First-principles data

formula & space group & theory & remark & result \\
\hline
cubic SnLa$_{3}$ & Pm-3m, #221 & r2SCAN & - & cell volume V 128.5 Å³; number of formula units Z 1 \\
orthorhombic RuS$_{2}$ & Pnnm, #58 & PBE & - & cell volume V 94.13 Å³; number of atoms in the cell 6 \\
tetragonal PtEuSi$_{3}$ & I4mm, #107 & PBE & - & cell volume V 181.3 Å³; number of atoms in the cell 10 \\
monoclinic SnTi$_{3}$Pb$_{2}$SrBa$_{5}$O$_{18}$ & Cm, #8 & r2SCAN & - & cell volume V 836.4 Å³; number of atoms in the cell 60; volume per atom 13.94 Å³ \\
1:2 ordered perovskite Ta$_{2}$ZnBa$_{3}$O$_{9}$ & - & r2SCAN & - & cell volume V (Z = 1) 206.2 Å³; volume per atom 13.75 Å³ \\
monoclinic Al$_{2}$Ga$_{2}$NAs$_{2}$P & Pm, #6 & GFN1-xTB (tight binding) & - & cell volume V 158.8 Å³; number of atoms in the cell 8 \\
trigonal BAl$_{2}$N$_{3}$ & P3m1, #156 & PBEsol & - & cell volume V (6 atoms) 53.89 Å³ \\
trigonal PmPbTlBr$_{6}$ & P-31c, #163 & r²SCAN+rVV10 & - & cell volume V 680.0 Å³; number of formula units Z 2 \\
triclinic NaSnSO$_{4}$F & P-1, #2 & r²SCAN+rVV10 & - & cell volume V (Z = 2) 224.3 Å³ \\
trigonal ZrHfO & P3m1, #156 & MACE-MPA-0 (machine-learned potential) & - & cell volume V 47.31 Å³; number of formula units Z 1; volume per atom 15.77 Å³ \\
triclinic C$_{10}$H$_{15}$Cl$_{2}$N$_{3}$Zn & P-1, #2 & r²SCAN+rVV10 & - & cell volume V (62 atoms) 614.4 Å³; volume per atom 9.910 Å³ \\
HfTi3AlN3 & P-6m2 & r2SCAN & - & cell volume V 190.6 Å³; number of formula units Z 2 \\
Zr6Cr3Ir2Pt & Cmmm & HSE06 & doubtful & cell volume V 430.9 Å³; number of formula units Z 2 \\
tetragonal Mn$_{2}$KAsS & I4mm, #107 & r2SCAN & - & cell volume V (10 atoms) 229.1 Å³ \\
triclinic C$_{9}$F$_{5}$N & P-1, #2 & r²SCAN+D3(BJ) & - & cell volume V 386.7 Å³; number of formula units Z 2 \\
Hf2ZrNbWC5 & P63mc & r2SCAN & - & cell volume V 235.8 Å³; number of atoms in the cell 20 \\